Simulation summary

- Au5GeSb4 in I4/mmm: r²SCAN mean Bader basin volume V<sub>Bader</sub> of Au 23.7 Å³, mean Bader basin volume V<sub>Bader</sub> of Ge 18.0 Å³, mean Bader basin volume V<sub>Bader</sub> of Sb 22.1 Å³
- KFe<sub>2</sub>As<sub>2</sub> in I4/mmm: r²SCAN mean Bader basin volume V<sub>Bader</sub> of K 21.0 Å³, mean Bader basin volume V<sub>Bader</sub> of Fe 13.3 Å³, mean Bader basin volume V<sub>Bader</sub> of As 30.2 Å³
- Rb<sub>2</sub>SnTe<sub>3</sub>O<sub>12</sub> in R-3m: r²SCAN mean Bader basin volume V<sub>Bader</sub> of Rb 27.8 Å³, mean Bader basin volume V<sub>Bader</sub> of Sn 9.6 Å³, mean Bader basin volume V<sub>Bader</sub> of Te 8.3 Å³, mean Bader basin volume V<sub>Bader</sub> of O 14.6 Å³
- Fe<sub>4</sub>Ta<sub>2</sub>O<sub>9</sub> in Cc: r2SCAN+U mean Bader basin volume V<sub>Bader</sub> of Fe 9.6 Å³, mean Bader basin volume V<sub>Bader</sub> of Ta 9.3 Å³, mean Bader basin volume V<sub>Bader</sub> of O 12.5 Å³
- MgTaRu2 in P4/mmm: r²SCAN mean Bader basin volume V<sub>Bader</sub> of Mg 5.2 Å³, mean Bader basin volume V<sub>Bader</sub> of Ta 12.9 Å³, mean Bader basin volume V<sub>Bader</sub> of Ru 21.6 Å³
- Ti<sub>2</sub>Rh<sub>5</sub>Al in Pbam: r²SCAN mean Bader basin volume V<sub>Bader</sub> of Ti 8.9 Å³, mean Bader basin volume V<sub>Bader</sub> of Rh 17.6 Å³, mean Bader basin volume V<sub>Bader</sub> of Al 5.4 Å³
- CaMg<sub>3</sub>Zn<sub>8</sub> in R3m: r²SCAN mean Bader basin volume V<sub>Bader</sub> of Ca 13.4 Å³, mean Bader basin volume V<sub>Bader</sub> of Mg 7.1 Å³, mean Bader basin volume V<sub>Bader</sub> of Zn 21.1 Å³
- CaAgCu<sub>2</sub>Cl<sub>6</sub> in P-1: r2SCAN+U mean Bader basin volume V<sub>Bader</sub> of Ag 19.6 Å³, mean Bader basin volume V<sub>Bader</sub> of Ca 13.2 Å³, mean Bader basin volume V<sub>Bader</sub> of Cu 14.4 Å³, mean Bader basin volume V<sub>Bader</sub> of Cl 29.5 Å³
- HgIn2TeS3 in P1: r2SCAN+rVV10 mean Bader basin volume V<sub>Bader</sub> of Hg 26.2 Å³, mean Bader basin volume V<sub>Bader</sub> of In 20.3 Å³, mean Bader basin volume V<sub>Bader</sub> of Te 38.1 Å³, mean Bader basin volume V<sub>Bader</sub> of S 30.4 Å³
- MnAu<sub>2</sub>Zn<sub>3</sub> in Cmmm: r²SCAN mean Bader basin volume V<sub>Bader</sub> of Mn 11.9 Å³, mean Bader basin volume V<sub>Bader</sub> of Au 20.5 Å³, mean Bader basin volume V<sub>Bader</sub> of Zn 12.7 Å³
- La3Co4Ge4 in C2/m: r²SCAN mean Bader basin volume V<sub>Bader</sub> of La 22.0 Å³, mean Bader basin volume V<sub>Bader</sub> of Co 16.3 Å³, mean Bader basin volume V<sub>Bader</sub> of Ge 21.9 Å³
- K2RbTe3 in No. 63: r2SCAN+rVV10 mean Bader basin volume V<sub>Bader</sub> of Rb 32.2 Å³, mean Bader basin volume V<sub>Bader</sub> of K 24.6 Å³, mean Bader basin volume V<sub>Bader</sub> of Te 55.3 Å³
- β-sodium titanium(III) diphosphate: r2SCAN+U mean Bader basin volume V<sub>Bader</sub> of Na 9.2 Å³, mean Bader basin volume V<sub>Bader</sub> of Ti 8.1 Å³, mean Bader basin volume V<sub>Bader</sub> of P 2.8 Å³, mean Bader basin volume V<sub>Bader</sub> of O 15.8 Å³
- K<sub>2</sub>In<sub>2</sub>As<sub>3</sub> in P2<sub>1</sub>/c: r2SCAN+rVV10 mean Bader basin volume V<sub>Bader</sub> of K 22.8 Å³, mean Bader basin volume V<sub>Bader</sub> of In 22.8 Å³, mean Bader basin volume V<sub>Bader</sub> of As 37.0 Å³
- CsClF2 in Pnnm: r²SCAN mean Bader basin volume V<sub>Bader</sub> of Cs 36.7 Å³, mean Bader basin volume V<sub>Bader</sub> of Cl 28.4 Å³, mean Bader basin volume V<sub>Bader</sub> of F 16.8 Å³
- Ti<sub>2</sub>CoNiPt<sub>2</sub>Zn<sub>2</sub> in P-4m2: r²SCAN mean Bader basin volume V<sub>Bader</sub> of Ti 9.2 Å³, mean Bader basin volume V<sub>Bader</sub> of Co 13.2 Å³, mean Bader basin volume V<sub>Bader</sub> of Ni 13.4 Å³, mean Bader basin volume V<sub>Bader</sub> of Pt 21.1 Å³, mean Bader basin volume V<sub>Bader</sub> of Zn 11.4 Å³
- Ca<sub>2</sub>TiRuO<sub>6</sub> in P2<sub>1</sub>/c: r²SCAN mean Bader basin volume V<sub>Bader</sub> of Ca 11.3 Å³, mean Bader basin volume V<sub>Bader</sub> of Ti 6.8 Å³, mean Bader basin volume V<sub>Bader</sub> of Ru 10.3 Å³, mean Bader basin volume V<sub>Bader</sub> of O 12.1 Å³
- TbReB<sub>4</sub> in Pbam: r²SCAN mean Bader basin volume V<sub>Bader</sub> of Tb 13.8 Å³, mean Bader basin volume V<sub>Bader</sub> of Re 14.5 Å³, mean Bader basin volume V<sub>Bader</sub> of B 8.5 Å³
- La<sub>3</sub>HfN<sub>4</sub> in Cmmm: r²SCAN mean Bader basin volume V<sub>Bader</sub> of La 19.4 Å³, mean Bader basin volume V<sub>Bader</sub> of Hf 12.2 Å³, mean Bader basin volume V<sub>Bader</sub> of N 15.2 Å³
- C10H8CuN2O6PV in P-1: r2SCAN+rVV10 mean Bader basin volume V<sub>Bader</sub> of O 16.6 Å³
- ordered Nb<sub>3</sub>In<sub>0.25</sub>Ga<sub>0.75</sub> in Pmmm: r²SCAN mean Bader basin volume V<sub>Bader</sub> of Nb 17.3 Å³, mean Bader basin volume V<sub>Bader</sub> of In 20.5 Å³, mean Bader basin volume V<sub>Bader</sub> of Ga 17.7 Å³
- SrCa2Al6 in P6/mmm: r²SCAN mean Bader basin volume V<sub>Bader</sub> of Sr 19.2 Å³, mean Bader basin volume V<sub>Bader</sub> of Ca 15.0 Å³, mean Bader basin volume V<sub>Bader</sub> of Al 28.1 Å³
- Ca3Ni2In3 in C2/m: r²SCAN mean Bader basin volume V<sub>Bader</sub> of Ca 15.3 Å³, mean Bader basin volume V<sub>Bader</sub> of Ni 20.2 Å³, mean Bader basin volume V<sub>Bader</sub> of In 34.5 Å³
- Sr2Fe2O5 in Fmmm: r2SCAN+U mean Bader basin volume V<sub>Bader</sub> of Sr 15.9 Å³, mean Bader basin volume V<sub>Bader</sub> of Fe 9.2 Å³, mean Bader basin volume V<sub>Bader</sub> of O 14.6 Å³
- Ba<sub>3</sub>As<sub>2</sub>S<sub>7</sub> in C2/c: r2SCAN+rVV10 mean Bader basin volume V<sub>Bader</sub> of Ba 26.1 Å³, mean Bader basin volume V<sub>Bader</sub> of As 23.5 Å³, mean Bader basin volume V<sub>Bader</sub> of S 29.8 Å³
- Rb2CuZn3F12 in P21/m: r²SCAN mean Bader basin volume V<sub>Bader</sub> of Rb 28.8 Å³, mean Bader basin volume V<sub>Bader</sub> of Cu 6.9 Å³, mean Bader basin volume V<sub>Bader</sub> of Zn 7.9 Å³, mean Bader basin volume V<sub>Bader</sub> of F 14.3 Å³
- Mg<sub>2</sub>B in R3m: r²SCAN mean Bader basin volume V<sub>Bader</sub> of Mg 16.2 Å³, mean Bader basin volume V<sub>Bader</sub> of B 14.0 Å³
- EuRu(PO<sub>4</sub>)<sub>2</sub> in C2/m: r²SCAN mean Bader basin volume V<sub>Bader</sub> of Eu 17.2 Å³, mean Bader basin volume V<sub>Bader</sub> of Ru 11.2 Å³, mean Bader basin volume V<sub>Bader</sub> of P 2.8 Å³, mean Bader basin volume V<sub>Bader</sub> of O 14.4 Å³
- Ti<sub>3</sub>Pd<sub>6</sub>Sn in P-1: r²SCAN mean Bader basin volume V<sub>Bader</sub> of Ti 10.4 Å³, mean Bader basin volume V<sub>Bader</sub> of Pd 18.0 Å³, mean Bader basin volume V<sub>Bader</sub> of Sn 17.4 Å³
- Pd<sub>6</sub>AgAu in C2/m: r²SCAN mean Bader basin volume V<sub>Bader</sub> of Pd 15.3 Å³, mean Bader basin volume V<sub>Bader</sub> of Ag 14.9 Å³, mean Bader basin volume V<sub>Bader</sub> of Au 17.2 Å³
- CaLaIn6 in P4/mmm: r²SCAN mean Bader basin volume V<sub>Bader</sub> of Ca 14.5 Å³, mean Bader basin volume V<sub>Bader</sub> of La 23.8 Å³, mean Bader basin volume V<sub>Bader</sub> of In 28.8 Å³
- CaCu<sub>6</sub>Sb<sub>4</sub> in P-6: r²SCAN mean Bader basin volume V<sub>Bader</sub> of Ca 14.4 Å³, mean Bader basin volume V<sub>Bader</sub> of Cu 14.2 Å³, mean Bader basin volume V<sub>Bader</sub> of Sb 25.7 Å³